DFT results

When Ag$_2$ZnSiSe$_2$Te$_2$ in Fmm2 is calculated with r2SCAN meta-GGA, the cell volume V is 864.5 Å³ and the number of formula units Z is 4.
We ran PET-MAD-S 1.6 (machine-learned potential) on NaF in P63/mmc and found that its cell volume V is 59.06 Å³ and its number of formula units Z is 2.
We ran r2SCAN meta-GGA on MgIn$_6$Sn$_2$ in P-3m1 and found that its cell volume V (Z = 1) is 238.8 Å³.
When hcp osmium is calculated with SevenNet-l3i5 (machine-learned potential), the cell volume V is 28.71 Å³ and the number of atoms in the cell is 2.
When Ba$_2$CaRuS$_6$ in I4/m is calculated with r2SCAN meta-GGA, the cell volume V is 480.0 Å³, the number of formula units Z is 2 and the volume per atom is 24.00 Å³.
When SrLu2O4 in Fd-3m is calculated with r2SCAN meta-GGA, the cell volume V (Z = 8) is 887.0 Å³.
When Cd$_2$MgSe$_3$ in P3m1 is calculated with DFT (PBEsol), the cell volume V is 164.3 Å³, the number of formula units Z is 1 and the volume per atom is 27.38 Å³.
We ran r2SCAN meta-GGA on NbRe2 in P-3m1 and found that its cell volume V (3 atoms) is 47.58 Å³.
When InGa5P3Sb3 in P3m1 is calculated with r²SCAN+D3(BJ), the cell volume V (12 atoms) is 299.5 Å³ and the volume per atom is 24.96 Å³.
We ran r2SCAN meta-GGA on Gd2Ir6B in Fm-3m and found that its cell volume V is 559.1 Å³ and its number of formula units Z is 4.
When Nd$_4$Au$_5$Zn$_3$ in Pm is calculated with r2SCAN meta-GGA, the cell volume V (Z = 1) is 264.1 Å³ and the volume per atom is 22.01 Å³.
When CaIrCoSi2 in I-4m2 is calculated with DFT (PBEsol), the cell volume V is 155.5 Å³, the number of atoms in the cell is 10 and the volume per atom is 15.55 Å³.